DFT results

Pt/Ru(0001), 90 °C; RPBE energies in a Boltzmann average over cells with 0 to 3 CO; CO surface coverage 0.035 ML